Calculated properties

Within r2SCAN, ClNdO [P4/nmm] (at 600 K) is found to have a κL along a in a single 100 nm grain of 3.3 W/mK, an intragranular κ_lat along the b axis (grain size 100 nm) of 3.3 W/mK and an intragranular κ_lat along the c axis (grain size 100 nm) of 0.89 W/mK.